HgCdO2 in C2/m by HSE06 with spin-orbit coupling where it matters, at 300 K => hole density-of-states effective mass (HSE06) 2.76 m₀
MgMnVP2O8F2 in P1, No. 1 by r2SCAN+U => splitting between the top valence band and the next same-spin band 0.22 eV
NaO2Br(010) slab in P2_1/c, No. 14, 11.3 Å film by PBEsol => conduction band minimum below the vacuum level 2.85 eV
TaGaCaO5 in C2/c, No. 15, holes by HSE06 + spin-orbit coupling => Seebeck coefficient at room temperature and a carrier concentration of 1e+18 cm⁻³ 695 μV K⁻¹, Seebeck coefficient at room temperature and a carrier concentration of 1e+19 cm⁻³ 497 μV K⁻¹, Seebeck coefficient at room temperature and a carrier concentration of 1e+20 cm⁻³ 301 μV K⁻¹, Seebeck coefficient at room temperature and a carrier concentration of 1e+21 cm⁻³ 124 μV K⁻¹
Ba3Sc(CO3)F7 in Cmcm, O vacancy, site 8g at 0.1 0.59 0.25 by r2SCAN with HSE06 band edges (remark: further charges may be stable) => trap level E_t − E_v (2+/+) 2.53 eV, trap depth E_c − E_t (2+/+) 4.62 eV, trap level E_t − E_v (+/0) 3.02 eV, trap depth E_c − E_t (+/0) 4.13 eV, trap level E_t − E_v (0/−) 6.19 eV, trap depth E_c − E_t (0/−) 0.96 eV
Ir2TiScLa in I-4m2, No. 119 by r²SCAN => shortest Sc–Ir bond length 2.62 Å, shortest Ti–Ir bond length 2.62 Å, shortest La–Ir bond length 3.32 Å
Ga4C3 in R-3m, +1.6% biaxial strain in the (0001) plane, other dimensions held by PET-OMat-S (machine-learned potential) => lowest ω_opt(Γ) (< 0 if imaginary) 85.55 cm-1
Zn2AuZr(100) slab in Cmcm, No. 63 by r²SCAN => surface formation energy 1.51 J/m2
Zn4AgY in P6/mmm, No. 191 by r²SCAN => mean atomic volume 17.6 Å³/atom
R3m NiS(10-11) on P42/mnm MoO2(101) by r2SCAN+rVV10 => minimum atom–atom distance between film and substrate 1.88 Å
CuBa in P6_3/mmc, No. 194, spin-orbit: if heavy by r2SCAN with the coupling to phonons => linear specific heat coefficient γ_el (r2SCAN, incl. any SOC correction) 2.42 mJ/(mol K²)
hexagonal PrBr3(10-11)/trigonal Si3N4(10-10) by r2SCAN+rVV10 => ideal work of separation (W_sep) 0.823 J/m2, minimum atom–atom distance between film and substrate 2.26 Å, interfacial dipole shift 0.0646 eV
Ba2GeTe4 in Ama2, No. 40 by r2SCAN+rVV10 (remark: without LO-TO splitting) => highest Γ-point phonon frequency 225 cm-1
TiVS4 in C2/m by r2SCAN+rVV10 => optical dielectric constant (real part, 633 nm) 7.4, Im(ε) at 633 nm 15
CuCs3Cl4 in Pmn2_1, No. 31 by r2SCAN+rVV10 => electric field gradient V_zz at Cu 13.3 ×10²¹ V/m², asymmetry parameter of the electric field gradient at Cu 0.03, absolute value of eQV_zz/h at the copper nucleus 70.5 MHz, highest nuclear quadrupole resonance frequency of copper 35.3 MHz
PtSn2VTe8 in P-3m1, No. 164 by r2SCAN+SOC => net spin moment 0.14 μ_B/atom